We ran HSE06 on Cr3H9S2O15 [P1] and found that its maximum absolute site-projected moment within Cr spheres is 2.43 μ_B.

When Fe2VP3O12 [C2/c] is calculated with HSE06, the maximum absolute site-projected moment within Fe spheres is 4.01 μ_B and the maximum absolute site-projected moment within V spheres is 1.60 μ_B.

We ran HSE06 on AcPa2O6 [P-3m1] and found that its maximum absolute site-projected moment within Pa spheres is 0.39 μ_B.

We ran HSE06 on C14H10CuN4O6S2 [P-1] and found that its maximum absolute site-projected moment within Cu spheres is 0.78 μ_B.

We ran HSE06 on Cu3Sc2Se6O18 [P21/c] and found that its maximum absolute site-projected moment within Cu spheres is 0.77 μ_B.

We ran HSE06 on CdRhF6 [R-3] and found that its maximum absolute site-projected moment within Rh spheres is 0.63 μ_B.

We ran HSE06 on Cu4OF5 [Pmn21] and found that its maximum absolute site-projected moment within Cu spheres is 0.78 μ_B and its maximum absolute site-projected moment within O spheres is 0.27 μ_B.

When K2Ni(CO3)2 [R-3m] is calculated with HSE06, the maximum absolute site-projected moment within Ni spheres is 1.77 μ_B.

When Ta2AgBa3O9 [C2/m] is calculated with HSE06, the maximum absolute site-projected moment within Ag spheres is 0.54 μ_B and the maximum absolute site-projected moment within O spheres is 0.12 μ_B.

When CuMnCrO4 [Imma] is calculated with HSE06, the maximum absolute site-projected moment within Mn spheres is 3.05 μ_B, the maximum absolute site-projected moment within Cr spheres is 2.46 μ_B and the maximum absolute site-projected moment within Cu spheres is 0.22 μ_B.

When FeSr3SbO7 [I4mm] is calculated with HSE06, the maximum absolute site-projected moment within Fe spheres is 3.91 μ_B and the maximum absolute site-projected moment within O spheres is 0.15 μ_B.

When WLiCs2F6 [Pmmn] is calculated with HSE06, the maximum absolute site-projected moment within W spheres is 1.47 μ_B.